Computed values

FePd12In3 (P4/mmm) / r²SCAN / energy above hull: 24 meV/atom / cohesive energy: 4.21 eV/atom / states at Fermi level: 0.66 per eV per atom / unenhanced Sommerfeld coefficient: 24.8 mJ/(mol K²) / density: 11.17 g/cm³
Hf₅Zn₃ (P4/mmm, No. 123) / r²SCAN / energy above hull: 2 meV/atom / cohesive energy: 4.74 eV/atom / states at Fermi level: 0.58 per eV per atom / unenhanced Sommerfeld coefficient: 10.96 mJ/(mol K²) / density: 11.86 g/cm³ / formation energy with spin-orbit coupling: -0.212 eV/atom
SrPt₂In₄ (Pnma, No. 62) / r²SCAN / energy above hull: 20 meV/atom / cohesive energy: 3.95 eV/atom / states at Fermi level: 0.40 per eV per atom / unenhanced Sommerfeld coefficient: 6.65 mJ/(mol K²) / density: 9.95 g/cm³ / formation energy with spin-orbit coupling: -0.681 eV/atom
PtAl₄Si (R3̄m, No. 166) / r²SCAN / energy above hull: 12 meV/atom / cohesive energy: 4.61 eV/atom / states at Fermi level: 0.29 per eV per atom / unenhanced Sommerfeld coefficient: 4.14 mJ/(mol K²) / density: 5.24 g/cm³ / formation energy with spin-orbit coupling: -0.490 eV/atom